Sr2Ca6Ir (space group No. 225) by PBEsol with spin–orbit coupling => intrinsic resistivity at 300 K 28.0 micro-ohm cm
Ni2CuGa4 (space group No. 139) by r2SCAN => intrinsic resistivity at 300 K 12.5 micro-ohm cm
TaMoC (space group No. 129) by PBEsol with spin–orbit coupling => intrinsic resistivity at 300 K 28.0 micro-ohm cm
WPt3 (space group Pm-3m) by PBEsol (remark: doubtful) => intrinsic resistivity at 300 K 47.2 micro-ohm cm
TaPt3 (space group No. 59) by r2SCAN => intrinsic resistivity at 300 K 33.0 micro-ohm cm
Ti3NbN4 (space group No. 221) by r2SCAN => intrinsic resistivity at 300 K 26.0 micro-ohm cm
Ti2NbCu (space group No. 225), at the lattice parameters of Ti2NbPd by PBEsol => intrinsic resistivity at 300 K 40.9 micro-ohm cm
Rh2Cu3Al3 (space group P-62m) by PBEsol => intrinsic resistivity at 300 K 12.4 micro-ohm cm
V4CN3 (space group No. 35) by r2SCAN => intrinsic resistivity at 300 K 30.8 micro-ohm cm
ScRh2Cu (space group No. 123) by r2SCAN => intrinsic resistivity at 300 K 26.6 micro-ohm cm
Ti2WC2Si (space group No. 186) by r2SCAN => intrinsic resistivity at 300 K 29.1 micro-ohm cm
B2 nickel monoaluminide (space group No. 221) by PBEsol => intrinsic resistivity at 300 K 5.5 micro-ohm cm [observed: resistivity 9.8 μΩ cm (CsCl structure, 298 K)]
Ti2P (space group P-62m) by r2SCAN => intrinsic resistivity at 300 K 150.0 micro-ohm cm
ThOs2Si2 (space group No. 139) by r2SCAN => intrinsic resistivity at 300 K 23.0 micro-ohm cm
PrB2C2 (space group No. 127) by r2SCAN => intrinsic resistivity at 300 K 15.9 micro-ohm cm
Lu2Ga (space group No. 139) by r2SCAN => intrinsic resistivity at 300 K 38.5 micro-ohm cm